Calculated properties

* TaC(100) contact to AgScSe2(10-10): r2SCAN+rVV10 with HSE06 band edges (remark: this method failed a lab check: a barrier's change between two metals on one substrate) n-type SBH 0.82 eV, p-type SBH 0.53 eV
* zirconium monobromide (ZrBr) in R-3m: r2SCAN with spin–orbit coupling (remark: The undoped crystal's own electrons and holes change the coefficient by 10 μV/K or more up to 10²⁰ per cm³ at 300 K, up to 10²⁰ at 600 K and up to 10²⁰ at 900 K, and the second set's often at heavier doping and lower temperature too. Those values, of which some even have their sign reversed, hang on the gap, and on giving electrons and holes the same relaxation time. r2SCAN usually makes a gap too narrow. HSE06 gives these bands a gap of 0.13 eV) Seebeck coefficient along a at zero doping and T = 600 K -9 μV/K, Seebeck coefficient along a at zero doping and T = 900 K -18 μV/K, Seebeck coefficient along c at zero doping and T = 300 K -230 μV/K, Seebeck coefficient along c at zero doping and T = 600 K -256 μV/K, Seebeck coefficient along c at zero doping and T = 900 K -275 μV/K
* VIn3O7 in Cmcm: HSE06 calculated direct band gap 2.80 eV, calculated energy gap including spin-orbit interaction 2.65 eV
* V3La5O7S6 in Pmmn, (011) facet, top layer S, then O (out of OS), V (out of VO), a half layer of La, O (out of VO), LaOS, S (out of OS) and O: r²SCAN mean in-plane tensile surface stress -0.3 N/m
* Sr2IrPtN in P4/mmm: r²SCAN volume 21.5 Å³/atom
* YCm3(PO4)4 in Cm: r2SCAN shifted to the HSE06 gap principal refractive index at 589 nm (axis inclined 41° to c) 1.72, refractive index along the b axis at 589 nm 1.73, n(589 nm) at 49° from the a axis 1.79
* MgTe in P42/mnm, (110) surface, ending in half a plane of Mg2Te2 over Mg, from the bulk band edges: r2SCAN+rVV10 surface ionisation energy 6.42 eV
* Co3Sr8N8 in C2/m: r²SCAN convex hull distance ΔE_hull 0.0 meV atom⁻¹, cohesive energy 4.22 eV atom⁻¹, crystallographic density Dx 4.60 g/cm^3
* AsPO4 in Pnma, CB electrons: HSE06 with spin–orbit coupling thermoelectric power (TEP) at 300 K with doping of 1e+18 per cubic centimetre -649 μV/K, thermoelectric power (TEP) at 300 K with doping of 1e+19 per cubic centimetre -451 μV/K, thermoelectric power (TEP) at 300 K with doping of 1e+20 per cubic centimetre -254 μV/K, thermoelectric power (TEP) at 300 K with doping of 1e+21 per cubic centimetre -78 μV/K
* Tl2HgBr2Cl2 in C2/m: r2SCAN+rVV10 CBM effective mass 0.42 m0
* CuNiSb2 in P-3m1: r²SCAN (remark: without LO-TO splitting) highest optical phonon frequency at Γ 226 cm⁻¹
* SrRhP in P63/mmc: PBEsol (remark: without LO-TO splitting) highest optical phonon frequency at Γ 335 cm⁻¹